Computed values

[HSE06+D3(BJ)] WHfS4 in P-6m2: D(E) averaged from about 0.2 eV below to about 0.2 eV above E_F = 0.152 states/eV per atom
[r²SCAN] YCuMgSe3 in P21/m, T/K = 300: median MFP of heat-carrying phonons = 18 nm, median group velocity v_g of the heat carriers = 2.1 km s⁻¹, median relaxation time τ of the heat carriers = 8.2 ps
[r²SCAN] Sr3Ta2O7 in I4/mmm: R(450 nm) = 4 %, R(550 nm) = 16 %, R(633 nm) = 66 %, R(650 nm) = 65 %
[r²SCAN] AgAu3 in Cmmm: imaginary part of the interband dielectric function at 0.5 eV = 26, imaginary part of the interband dielectric function at 0.75 eV = 9.5, imaginary part of the interband dielectric function at 1 eV = 3.3, imaginary part of the interband dielectric function at 1.25 eV = 1.6, imaginary part of the interband dielectric function at 1.5 eV = 0.91, imaginary part of the interband dielectric function at 2 eV = 0.58
[DD-r²SCANH with spin-orbit coupling] NaLuO2 in R-3m: theoretical band gap = 7.0 eV
[r²SCAN + spin-orbit coupling] Pb3UO6 in Pnma: magnitude of the valence-band spin splitting = 0.00 meV, linear spin-splitting coefficient for holes = 0.00 eV Å, spin splitting of the conduction band = 0.00 meV, coefficient α of the linear-in-k spin splitting in the conduction band = 0.00 eV Å
[r²SCAN+rVV10] Rb2Li2CeS4 in C2/m: electron effective mass along b = 21 m_e
[PET-OMat-S (machine-learned potential)] RhPt2Al4 in R-3m (remark: without LO-TO splitting): ω_max(Γ) = 340 cm^-1